Simulation summary

Q: What does PBEsol give for Pb2TiHfO6 (space group I4mm)?
A: The cell volume V is 261.9 Å³ and the number of formula units Z is 2.